DFT results

Crystal & Space group & Case & Theory & Hole POP scattering rate at 900 K (undoped crystal) [per ps] & p-type Seebeck coefficient S (10¹⁹ cm⁻³, 900 K, AMSET) [μV K⁻¹] \\
\hline
AlNaSn$_5$ & P1, No. 1 & temperature: 900, bands: hse06, carriers: holes, doping: 19 & AMSET without the carriers' screening of phonons (r2SCAN's bands fitted to HSE06's, with spin-orbit coupling) & 65.9 & 499 \\